First-principles data

compound	symmetry	system	method	remark	result
Hf2O	Pnnm	-	r2SCAN meta-GGA	-	shear modulus G 119 GPa; Young modulus 294 GPa
LiGaP2Se6	P-31c	-	r2SCAN+rVV10	-	hull distance 0.0 meV/atom; atomisation energy per atom 3.29 eV/atom; D$_{calc}$ 4.42 g/cm³
InCrTe$_{3}$	No. 11	-	r2SCAN+rVV10	-	single-layer electron affinity 5.21 eV; layer thickness between outermost atomic planes 6.59 Å; basal spacing of the crystal 9.75 Å; shortest distance between atoms in adjacent layers 4.03 Å
NiHfAs$_{2}$ (001)	No. 62	13.0 Å film	r2SCAN+rVV10	-	DOS within ~0.2 eV of E$_{F}$ 0.540 states/eV per atom
Co$_{2}$HfSi$_{2}$	No. 139	-1.5% biaxial strain in the (100) plane	HSE06 hybrid DFT	-	DOS within ~0.2 eV of E$_{F}$ 0.283 states/eV per atom; elastic strain energy 7.217 meV/atom; average in-plane normal stress (+ tensile, − compressive) -6.264 GPa
cubic double perovskite Ba$_{2}$ZnUO$_{6}$	-	-	HSEsol	-	calculated minimum direct energy gap 3.70 eV; calculated band gap including spin-orbit coupling 3.34 eV; D$_{calc}$ 7.81 g/cm³; E$_{hull}$ (compound itself excluded from the hull) 18 meV/atom
LaBi$_{2}$RuO$_{8}$	No. 65	-	r2SCAN meta-GGA	-	occupation n_5d per La atom 1.1; occupied La 5d band center relative to the Fermi level -3.48 eV; occupation n_4f per La atom 0.2; occupied La 4f band center relative to the Fermi level -2.35 eV; occupation n_6s per Bi atom 1.7; occupied Bi 6s band center relative to the Fermi level -8.72 eV
Y$_{5}$NiGa$_{2}$	No. 55	-	r2SCAN meta-GGA	-	electric field gradient V$_{zz}$ at Ni -3.99 ×10²¹ V/m²; electric field gradient asymmetry η at the nickel nucleus 0.10; abs(C$_{Q}$) for Ni 15.6 MHz; Ni NQR frequency ν$_{NQR}$ (highest line) 7.83 MHz; electric field gradient V$_{zz}$ at Ga 6.33 ×10²¹ V/m²; electric field gradient asymmetry η at the gallium nucleus 0.05
Rb$_{2}$LiAlBi$_{2}$	No. 72	-	HSE06+SOC	-	intrinsic conductivity per unit relaxation time (σ/τ) at T = 300 K 2.8e-05 ×10¹⁸ per Ω m s; intrinsic conductivity per unit relaxation time (σ/τ) at T = 600 K 0.014 ×10¹⁸ per Ω m s; intrinsic conductivity per unit relaxation time (σ/τ) at T = 900 K 0.14 ×10¹⁸ per Ω m s
ScCuSi	No. 189	-	r2SCAN meta-GGA	-	elastic stiffness constant C$_{11}$ 211 GPa; elastic stiffness constant C$_{12}$ 60.7 GPa; elastic stiffness constant C$_{13}$ 78.5 GPa; elastic stiffness constant C$_{33}$ 227 GPa; elastic stiffness constant C$_{44}$ 102 GPa
Pd$_{4}$Cu$_{5}$Al	No. 2	-	r2SCAN meta-GGA	-	mean ε2 over 800–2500 nm (interband only, no Drude term) 23
Ta$_{5}$W	No. 65	-	EAM (force field)	-	volume per atom 17.6 Å^3/atom
Ru2CoAl3	Cmmm	-	DFT (PBEsol)	-	bulk modulus K 209 GPa
TiSnMoO7	P21/c	-	HSE06 hybrid DFT	-	calculated band gap 2.78 eV
RbAuZrS3	P21/m	-	r2SCAN+rVV10	-	average volume of rubidium atoms by Bader partitioning 26.5 Å3; average volume of gold atoms by Bader partitioning 21.6 Å3; average volume of zirconium atoms by Bader partitioning 12.4 Å3; average volume of sulfur atoms by Bader partitioning 28.6 Å3
TaON	P21/c	-	r2SCAN meta-GGA	-	shear modulus G 66 GPa; Young modulus 181 GPa
SrAg$_{4}$In$_{6}$	No. 187	-	r2SCAN meta-GGA	-	hyperbolic spectral bandwidth Δ(ħω) 0.00 eV; mean ε2 over 800–2500 nm (interband only, no Drude term) 71
chlorine azide	No. 36	-	r2SCAN+D3(BJ)	-	electron effective mass m* 1.56 m_0
Ti$_{2}$Co$_{2}$Cu$_{2}$GaAl	No. 115	-	SevenNet-l3i5 (machine-learned potential)	doubtful: it relaxed to a cell whose proportions differ from the given one's by over 8%	volume per atom 12.9 Å^3/atom
RbAg$_{2}$BiBr$_{6}$	No. 146	-	r2SCAN+rVV10 shifted to the HSE06 gap	-	n$_{o}$(589 nm) 2.18; refractive index n$_{c}$ at 589 nm 2.17
La$_{3}$CuGa	No. 11	-	r2SCAN meta-GGA	-	net spin moment 0.00 μB per atom
CaNi$_{2}$RuGa$_{4}$	No. 166	-	r2SCAN meta-GGA	-	volume per atom 16.2 Å^3/atom
BeSiP$_{2}$	No. 122	-	Kwant, on bands from HSE06 with spin-orbit coupling	-	peak tunnelling current density under forward bias -2.47 log₁₀ of A/cm²; zero-bias specific tunnel resistance 0.5 log₁₀ of Ω cm²; tunneling current density at 0.3 V reverse bias 0.6 log₁₀ of A/cm²
D019 WIr$_{3}$	-	-	r2SCAN+rVV10	-	net spin moment 0.00 μB per atom
erbium vanadate	No. 88	nickel in an interstitial position	r2SCAN, against HSE06's band edges	4f levels left out	position of the defect's donor level below E$_{CBM}$ 1.13 eV; trap depth of the deepest defect level, relative to the nearest band edge 1.37 eV
cubic NiAl(110)/tetragonal BaO$_{2}$(001) interface	-	-	r2SCAN+rVV10	-	closest atomic contact across the interface 1.71 Å; interface dipole potential step ΔV 0.29 eV
PdCr$_{2}$S$_{4}$	No. 227	-	r2SCAN meta-GGA	-	D$_{calc}$ 4.54 g/cm³
GaAl$_{2}$P$_{3}$	No. 156	+2% uniaxial strain along [0001]	DFT (PBEsol)	-	calculated E$_{g}$ (direct) 2.019 eV
KCdWTe$_{2}$Cl$_{3}$	No. 143	-	HSE06 hybrid DFT	-	calculated minimum direct energy gap 1.53 eV
NiV$_{3}$O$_{8}$	No. 1	-	r2SCAN+U	-	electric field gradient V$_{zz}$ at Ni -4.69 ×10²¹ V/m²; electric field gradient asymmetry η at the nickel nucleus 0.44; abs(C$_{Q}$) for Ni 18.4 MHz; Ni NQR frequency ν$_{NQR}$ (highest line) 9.48 MHz
P63/mmc Zr(0001) on P-4m2 InGaP2(112) [zincblende (110)]	-	-	r2SCAN+rVV10	this method failed a lab check: work of separation	separation work 2.85 J/m^2
Cu$_{2}$CoO$_{3}$	No. 59	-	r2SCAN+U	-	shear modulus G 49.3 GPa; Young modulus 129 GPa; Poisson ratio 0.31; D$_{calc}$ 6.39 g/cm³; incompressibility K 98.3 GPa; universal anisotropy index A^U 1.4